Task: estimate the PBEsol+DMFT at 600 K with U = 6.3 eV and a fixed double counting result for Th₂Tc₃Fe (C2/m) (u: 6.3, double counting: fixed, kelvin: 600).
Answer: magnetic ions' share of the states at the poorer edge of the gap by DMFT, taken as 0 if there is no gap or a wide band sets it 0.00 %

Task: estimate the r²SCAN result for Mn₄Ga₁₁ (P1̄) (remark: metallic, and in good metals electrons carry most of the heat).
Answer: bulk over shear modulus 1.81, longitudinal sound speed 4.22 km/s, transverse sound speed 2.38 km/s, mean sound speed 2.65 km/s, Debye temperature 317 K and minimum lattice thermal conductivity 0.81 W/(m K)

Q: What does r²SCAN+rVV10 give for C₂₀H₁₀ClN₅OS (P1̄)?
A: The mean Bader basin volume (C) is 9.8 Å³, the mean Bader basin volume (H) is 5.4 Å³, the mean Bader basin volume (O) is 17.2 Å³, the mean Bader basin volume (N) is 17.5 Å³, the mean Bader basin volume (S) is 22.9 Å³ and the mean Bader basin volume (Cl) is 30.2 Å³.

Task: estimate the r²SCAN result for La2ZnO4 (Pnma).
Answer: electron mass (along b) 0.58 m_e, electron mass (along c) 0.66 m_e and electron mass (along a) 0.66 m_e

Q: What does r²SCAN give for W3TeO12 (P1)?
A: The spontaneous polarisation is 37.5 μC/cm², the switching barrier upper bound is 14.7 meV/atom, the polar well depth upper bound is 14.7 meV/atom, the ideal switching field upper bound is 7.8 MV/cm and the non-polar reference's energy above the crystal is 14.7 meV/atom.

Q: What does HSE give for Na2CeN2 (P-3m1)?
A: The calculated least direct gap is 2.87 eV and the calculated band gap with spin-orbit coupling is 2.78 eV.

Task: estimate the r²SCAN result for Ba₃Ca₂Mg₂Au₄ (P3̄m1).
Answer: plasma frequency 2.97 eV, rms Fermi velocity 4.53 ×10⁵ m/s, resistivity times mean free path 28.0 ×10⁻¹⁶ Ω m², lowest plasma frequency 2.46 eV, highest plasma frequency 3.20 eV and resistivity times mean free path along best axis 25.2 ×10⁻¹⁶ Ω m²

Q: What does r²SCAN+U+rVV10 give for RbFe₂Br₈ (C2/m)?
A: The volume is 34.1 Å³/atom.

Q: What does GGA-PBEsol give for TiNbAlC (P6̄m2) (remark: without LO-TO splitting)?
A: The highest zone-center phonon is 659 cm-1.

Task: estimate the r²SCAN + SOC result for conduction-band electrons in CdZnSe₂ (Pmn2₁).
Answer: Seebeck coefficient at 900 K (doping 1e+18 per cm³) -368 μV/K, Seebeck coefficient at 900 K (doping 1e+19 per cm³) -184 μV/K and Seebeck coefficient at 900 K (doping 1e+20 per cm³) -63 μV/K

Q: What does PET-OMat-S (machine-learned potential) give for CaCoCu₂ (R3m) (remark: without LO-TO splitting)?
A: The highest zone-center phonon is 265 cm-1.

Task: estimate the r²SCAN + SOC result for p-type carriers in θ-TaN (remark: The undoped crystal's own electrons and holes change the coefficient by 10 μV/K or more up to 10¹⁹ per cm³ at 300 K, up to 10²⁰ at 600 K and up to 10²⁰ at 900 K, and the second set's often at heavier doping and lower temperature too. Those values hang on the overlap, and on giving electrons and holes the same relaxation time. r2SCAN can close a real gap. HSE06 gives these bands no gap).
Answer: Seebeck coefficient at 300 K (doping 1e+18 per cm³) 17 μV/K, Seebeck coefficient at 300 K (doping 1e+19 per cm³) 25 μV/K and Seebeck coefficient at 300 K (doping 1e+20 per cm³) 40 μV/K

Q: What does r²SCAN give for Ba₂GaO₃F (P4/nmm)?
A: The r2SCAN gap without the coupling is 2.76 eV.

Task: estimate the r²SCAN result for La₄As₃(332) surface (I4̄3d).
Answer: surface energy 0.95 J/m2

Task: estimate the r²SCAN+DMFT at 600 K, paramagnetic result for Cs₃MoO₄ (Pnma) (double counting: following, kelvin: 600).
Answer: paramagnet's largest lasting local moment along one axis by DMFT 0.80 μB and largest instantaneous local moment along one axis by DMFT 1.63 μB

Task: estimate the r²SCAN+rVV10, with faces that a learned potential relaxed and DFT didn't result for KYHfTiO₆ (P2₁/c).
Answer: formation energy of a 5 nm particle, from slabs that a learned potential relaxed and DFT didn't -3.406 eV per atom

Q: What does r²SCAN give for NdNiP (P6₃/mmc)?
A: The plasma energy is 3.1 eV, the root mean square Fermi speed is 0.32 ×10⁶ m/s, the states of both spins at Fermi level is 0.69 per eV per atom, the electron phonon coupling lambda is 0.42, the transport electron phonon coupling is 0.45 and the phonon energy below which half of the transport coupling lies is 16 meV.

Task: estimate the r²SCAN result for La₂NiGe (P2₁/m).
Answer: resistivity times mean free path along worst axis 35.4 ×10⁻¹⁶ Ω m²

Task: estimate the r²SCAN result for SrAu₄Sn (F4̄3m).
Answer: bulk modulus 93 GPa

Task: estimate the r²SCAN result for the zirconium–hafnium complex (Zr_Y–Hf_Y) in cubic Y₂O₃ (Ia3̄).
Answer: transition level above valence band (+2/+1) 4.01 eV and transition level above valence band (+1/0) 4.25 eV

Task: estimate the HSE result for Pb2FeTaO6 (I4mm) (remark: with spin-orbit coupling).
Answer: energy above competing phases 53 meV/atom

Q: What does r²SCAN give for Sr₃Au₄Al₄ (Immm)?
A: The interband ε2 (0.5 eV) is 51, the interband ε2 (0.75 eV) is 49, the interband ε2 (1 eV) is 29, the interband ε2 (1.25 eV) is 22, the interband ε2 (1.5 eV) is 20 and the interband ε2 (2 eV) is 12.

Task: estimate the r²SCAN result for Rb₂CaPbO₄ (P2/m).
Answer: formation energy -1.81 eV/atom

Task: estimate the AM05 result for OsTe2 (Pa-3).
Answer: formation energy -0.08 eV/atom